FeTa2S6 [Cm, no. 8]
functional: r2SCAN and r2SCAN+rVV10
remark: signs depend on the cell's orientation
electronic term of the EO tensor element r21: -1.45 pm/V
electronic term of the EO tensor element r62: -1.45 pm/V
electronic term of the EO tensor element r11: 1.45 pm/V
electronic term of the EO tensor element r31: 0.66 pm/V
electronic term of the EO tensor element r33: -0.58 pm/V
electronic term of the EO tensor element r53: 0.28 pm/V

MgCdTeSe [Cc, no. 9]
functional: r2SCAN and r2SCAN+rVV10
remark: signs depend on the cell's orientation
electronic term of the EO tensor element r23: 2.49 pm/V
electronic term of the EO tensor element r13: -2.46 pm/V
electronic term of the EO tensor element r42: 2.48 pm/V
electronic term of the EO tensor element r51: -2.44 pm/V
electronic term of the EO tensor element r53: 0.20 pm/V
electronic term of the EO tensor element r11: -0.40 pm/V

rhombohedral cesium lead trifluoride
functional: r2SCAN
remark: signs depend on the cell's orientation
electronic term of the EO tensor element r51: -0.20 pm/V
electronic term of the EO tensor element r22: 0.15 pm/V
electronic term of the EO tensor element r13: -0.20 pm/V
electronic term of the EO tensor element r33: -0.86 pm/V